Simulation summary

formula  symmetry  functional  remark  result
CdZnO<sub>2</sub>  Pna2<sub>1</sub>  HSE06 with spin–orbit coupling  -  undoped electrical conductivity over relaxation time at 900 K 0.00041 ×10¹⁸ per Ω m s
YVO2(SeO3)2  Aem2  r2SCAN with spin–orbit coupling  -  undoped electrical conductivity over relaxation time at 900 K 0.0013 ×10¹⁸ per Ω m s
BaSrMgSb2  Cmc21  HSE06 with spin–orbit coupling  -  undoped electrical conductivity over relaxation time at 600 K 0.00074 ×10¹⁸ per Ω m s; undoped electrical conductivity over relaxation time at 900 K 0.022 ×10¹⁸ per Ω m s
TlSmSe<sub>2</sub>  R-3m  HSE06  -  undoped electrical conductivity over relaxation time at 900 K 0.00030 ×10¹⁸ per Ω m s
CaP  P-62m  HSE06 with spin–orbit coupling  -  undoped electrical conductivity over relaxation time along the a axis at 600 K 0.00021 ×10¹⁸ per Ω m s; undoped electrical conductivity over relaxation time along the a axis at 900 K 0.011 ×10¹⁸ per Ω m s; c-axis electrical conductivity per relaxation time σ/τ of the undoped material at 600 K 0.0011 ×10¹⁸ per Ω m s; c-axis electrical conductivity per relaxation time σ/τ of the undoped material at 900 K 0.050 ×10¹⁸ per Ω m s
HoAgTe<sub>2</sub>  P-42<sub>1</sub>m  HSE06  -  undoped electrical conductivity over relaxation time along the a axis at 900 K 0.00070 ×10¹⁸ per Ω m s; c-axis electrical conductivity per relaxation time σ/τ of the undoped material at 900 K 0.0014 ×10¹⁸ per Ω m s
Hf<sub>3</sub>PN<sub>6</sub>  Cmc2<sub>1</sub>  r2SCAN with spin–orbit coupling  The undoped crystal's own electrons and holes change the coefficient by 10 μV/K or more up to 10²¹ per cm³ at 300 K, up to 10²¹ at 600 K and up to 10²¹ at 900 K, and the second set's often at heavier doping and lower temperature too. Those values, of which some even have their sign reversed, hang on the overlap, and on giving electrons and holes the same relaxation time. r2SCAN can close a real gap. HSE06 gives these bands no gap  c-axis electrical conductivity per relaxation time σ/τ of the undoped material at 300 K 390 ×10¹⁸ per Ω m s; c-axis electrical conductivity per relaxation time σ/τ of the undoped material at 600 K 390 ×10¹⁸ per Ω m s; c-axis electrical conductivity per relaxation time σ/τ of the undoped material at 900 K 390 ×10¹⁸ per Ω m s